P6₃/mmc Ta₄AlC₃(0001) on top of Pn3̄m cuprous oxide (111) / r2SCAN+rVV10 with HSE06 band edges (remark: this method failed a lab check: a barrier's change between two metals on one substrate) / barrier height ΦBn 0.642 eV / barrier height ΦBp 1.31 eV
Ga1 O4 V1 in Cmcm / r2SCAN / electron effective mass 4.80 m_0
Ba1 Ge2 Pb1 Rh1 in I4mm / r2SCAN+rVV10 / formation enthalpy -0.5 eV per atom
B3 N6 Na1 Sr4 in Im3̄m / r2SCAN / conduction-band Fröhlich electron–phonon coupling constant 1.91 / electron polaron binding energy 95 meV / electron polaron effective mass 0.56 m_0 / Fröhlich polaron coupling constant for holes 2.82 / binding energy of the hole polaron 142 meV / hole polaron effective mass 1.6 m_0
Nb1 Ti1 in P3̄m1, superlattice period 4 + 4 / HSE06 / N(E) within ~0.4 eV of EF 0.937 states/eV per atom
Sc4Cu3Zn in Pmmm / r2SCAN / spectral width of the hyperbolic regime 0.00 eV / interband ε2 averaged over 800–2500 nm 20
Cd6 Cu1 In1 O8 in P4̄2m, neutral Cd-site vacancy (site 3 of 3), 32-atom supercell, elemental reference states / MACE-MPA-0 (machine-learned potential) / formation energy 2.7 eV
HfTiO4 in P2/c / r2SCAN / number of electrons in occupied 5d states per Hf atom 1.6 / occupied Hf 5d band centre relative to the VBM -3.40 eV / number of electrons in occupied 3d states per Ti atom 1.9 / occupied Ti 3d band centre relative to the VBM -3.15 eV / number of electrons in occupied 2p states per O atom 4.9 / occupied O 2p band centre relative to the VBM -2.39 eV
Au9 Ca3 Ga2 in Pnnm / r2SCAN / formation enthalpy -0.6 eV per atom
La2 O2 Te1 in I4/mmm / PBE / lattice parameter a 4.138 Å / unit-cell parameter c 13.211 Å; vs measured: a = 4.12, c = 13.1 Å (tetragonal)
Cr3 Li2 Mn1 O8 in C2/m / r2SCAN+U / magnetization M 0.4 Bohr magnetons per atom
In₀.₇₁Ga₀.₁₆Zn₀.₁₃Ox glass / r2SCAN+rVV10 (remark: a learned potential made the glass) / specific heat capacity in the harmonic approximation at 100 K 0.175 J/(g K) / specific heat capacity in the harmonic approximation at 150 K 0.254 J/(g K) / specific heat capacity in the harmonic approximation at 200 K 0.313 J/(g K) / specific heat capacity in the harmonic approximation at 250 K 0.357 J/(g K) / specific heat capacity in the harmonic approximation at room temperature 0.387 J/(g K) / specific heat capacity in the harmonic approximation at 400 K 0.425 J/(g K)
Bi2 Pd1 in I4/mmm / r2SCAN-L / N(E) within ~0.2 eV of EF 0.450 states/eV per atom / average band velocity magnitude at EF 8.014 10⁵ m/s
O3 V1 Zn1(001) surface in Pnma, 7.5 Å thick film / AM05 / magnetization M 0.2 Bohr magnetons per atom
Bi1 O1 Se1 in I4/mmm / r2SCAN with spin–orbit coupling (remark: The undoped crystal's own electrons and holes change the coefficient by 10 μV/K or more up to 10¹⁹ per cm³ at 600 K and up to 10²⁰ at 900 K, and the second set's often at heavier doping and lower temperature too. Those values, of which some even have their sign reversed, hang on the gap, and on giving electrons and holes the same relaxation time. r2SCAN usually makes a gap too narrow. HSE06 gives these bands a gap of 0.86 eV) / Seebeck coefficient S of the undoped material at room temperature -348 μV K⁻¹ / Seebeck coefficient S of the undoped material at 600 K -204 μV K⁻¹ / Seebeck coefficient S of the undoped material at 900 K -154 μV K⁻¹
Hf1 Sc1 in P6̄m2 / r2SCAN / formation enthalpy 0.0 eV per atom
Ba2 O6 Te1 Zn1 in Fm3̄m / r2SCAN / average linear thermal expansion coefficient at room temperature 13.0 10⁻⁶/K / average linear CTE (300–1000 K) 14.3 10⁻⁶/K / mean linear CTE at room temperature (full QHA) 14.2 10⁻⁶/K / mean Gruneisen coefficient γ(300 K) 2.01 / rate of pressure rise with temperature at constant volume at room temperature 5.0 MPa/K / ZPE-induced relative change in equilibrium volume 0.77 % of volume
C1 N4 Si2 in Aea2 / PBEsol / lowest optical phonon frequency at Γ (imaginary shown as negative) 94.54 1/cm
Ag2 Ca3 F8 in P2/m / r2SCAN / strongest infrared line wavenumber 329 1/cm / IR intensity of the most intense mode 740 km/mol / total integrated IR intensity 2998 km/mol / highest LO frequency of the IR-active modes 454 1/cm
KAlH4 in Pnma / r2SCAN / highest LO frequency of the IR-active modes 1849 1/cm
Na2 Ni1 Rh2 Se6 in C2/m / r2SCAN shifted to the HSE06 gap / long-wavelength index of refraction 3.73 / electronic part of the relative permittivity (εel) 13.9 / index of refraction n for 589 nm light 3.06 / birefringence Δn at long wavelengths 1.037 / refractive-index anisotropy at 589 nm 0.910 / direct-transition absorption onset at α = 1 × 10⁴ cm⁻¹ 1.12 eV
ZnTe in F-43m, Sn migration by the interstitial mechanism, zinc-blende, charge 0 / HSE06 / barrier to long-range migration in three dimensions 0.42 eV
P21/m ZrSe3(001) on I4/mmm Ba2ZrS4(001) / r2SCAN+rVV10 with HSE06 band edges / valence band offset of the film with respect to the substrate -0.548 eV / conduction band offset of the film with respect to the substrate -0.963 eV
YS2 in C2/m, electrons / r2SCAN with spin–orbit coupling / thermopower S with 1e+18 carriers/cm³ at room temperature -425 μV K⁻¹ / thermopower S with 1e+19 carriers/cm³ at room temperature -233 μV K⁻¹ / thermopower S with 1e+20 carriers/cm³ at room temperature -83 μV K⁻¹ / thermopower S with 1e+21 carriers/cm³ at room temperature -52 μV K⁻¹